Simulation summary

- Sc2ZrTaN4 (P2/m, #10): DFT-PBEsol cell volume 88.45 Å³, number of formula units Z 1
- TlBS2 (R-3m): r2SCAN+rVV10 cell volume (hexagonal axes, 72 atoms) 1475 Å³
- MgPd7Sb2As2 (C2/m, #12): DFT-PBEsol (remark: doubtful: it relaxed to a cell whose proportions differ from the given one's by over 8%) cell volume 447.2 Å³, number of atoms in the cell 24
- SFWO (Sr2FeWO6) (Fm-3m, #225): PET-OMat-S (machine-learned potential) cell volume 517.9 Å³, number of atoms in the cell 40
- CaCu2Zn3O6 (P31m, #157): DFT-r2SCAN cell volume (Z = 1) 149.1 Å³, volume per atom 12.42 Å³
- Ba2CuUO6 (I4/mmm, #139): r2SCAN+U cell volume 297.6 Å³, number of atoms in the cell 20, volume per atom 14.88 Å³
- ordered MgScMo0.5W0.5O4 (C2/m, #12): DFT-r2SCAN (remark: not the ground state) cell volume (28 atoms) 326.2 Å³, volume per atom 11.65 Å³
- Rb2Zr2O5 (C2/m): DFT-r2SCAN cell volume 348.8 Å³, number of formula units Z 2, volume per atom 19.38 Å³
- NaSnSb (P6_3mc, #186): DFT-PBEsol cell volume 185.8 Å³, number of atoms in the cell 6
- iron thiosilicate (Fe2SiS4) (Fd-3m, #227): DFT-PBE cell volume (56 atoms) 863.0 Å³
- GeSnO3 (R-3, #148): PET-OMat-S (machine-learned potential) cell volume (hexagonal axes) 484.0 Å³, number of atoms in the cell 30
- Nb2TaSiGe5 (C2, #5): DFT-PBEsol cell volume (18 atoms) 280.7 Å³
- PdBi2 (I4/mcm, #140): r2SCAN+rVV10 cell volume (Z = 4) 289.1 Å³
- RbInH (R-3m, #166): DFT-r2SCAN cell volume (hexagonal axes, 18 atoms) 517.5 Å³
- half-Heusler YNiSb: PET-OMat-S (machine-learned potential) cell volume 256.6 Å³, number of formula units Z 4, volume per atom 21.38 Å³
- Mo2S3Se (R3m, #160): r2SCAN+D3(BJ) cell volume (hexagonal axes) 664.8 Å³, number of formula units Z 6
- cubic tripotassium bismuthide: PBE+D3 cell volume 638.9 Å³, number of formula units Z 4, volume per atom 39.93 Å³
- Fe4Si (I4/m, #87): DFT-r2SCAN cell volume (Z = 2) 116.1 Å³, volume per atom 11.61 Å³
- wurtzite magnesium telluride: PET-OMAD-S (machine-learned potential) cell volume (Z = 2) 133.3 Å³, volume per atom 33.34 Å³
- ordered Sc0.5In0.5N (R-3m, #166): MACE-MPA-0+D3(BJ) (machine-learned potential) cell volume (hexagonal axes) 287.9 Å³, number of atoms in the cell 24
- TaNbS4 (P1, #1): rev-vdW-DF2 cell volume 462.5 Å³, number of formula units Z 4
- PbBrI (P2_1/m, #11): optPBE-vdW cell volume 249.8 Å³, number of atoms in the cell 6
- CdSnZn2Te4 (I-4, #82): DFT-r2SCAN cell volume (Z = 2) 544.9 Å³
- KNiScCl6 (P312): r2SCAN+U+rVV10 cell volume (Z = 1) 237.0 Å³, volume per atom 26.33 Å³